First-principles data

We ran r2SCAN, averaged at 300 K on BaSn₂V₂O₈ [R3̄m, no. 166] and found that its average effective mass of holes is 2.19 m₀.

We ran r2SCAN, averaged at 300 K on Na₃Ge₃AsP₂ [R3m, no. 160] and found that its average effective mass of holes is 0.461 m₀.

We ran a calculation of effective masses (r2SCAN on HSE06's structure, without spin-orbit coupling) on AgCuZrS₃ [Pmma, no. 51] and found that its average effective mass of holes is 0.59 m₀, its DOS effective mass of electrons mde is 0.48 m₀, its effective electron mass mn* in the direction of lowest mass is 0.33 m₀, its maximum directional electron effective mass is 0.93 m₀, its interband spacing to the next-higher band at the electron band edge is 0.43 eV and its hole density-of-states effective mass is 0.89 m₀.

We ran r2SCAN, averaged at 300 K on InOCl [Pmmn, no. 59] and found that its average effective mass of holes is 1.72 m₀.

When NaLiCdO₂ [I2₁2₁2₁, no. 24] is calculated with r2SCAN, averaged at 300 K, the average effective mass of holes is 5.01 m₀.

When KTlO [C2/m, no. 12] is calculated with r2SCAN, averaged at 300 K, the average effective mass of holes is 1.64 m₀.

We ran a calculation of effective masses (r2SCAN on HSE06's structure, without spin-orbit coupling) on K₂Al₂Sb₂O₇ [P3̄m1, no. 164] and found that its average effective mass of holes is 3.39 m₀, its DOS effective mass of electrons mde is 1.17 m₀, its effective electron mass mn* in the direction of lowest mass is 0.61 m₀, its maximum directional electron effective mass is 1.18 m₀, its interband spacing to the next-higher band at the electron band edge is 1.62 eV and its hole density-of-states effective mass is 8.04 m₀.

When TlPb₄CuTe₅ [I4̄, no. 82] is calculated with r2SCAN, averaged at 300 K, the average effective mass of holes is 0.646 m₀.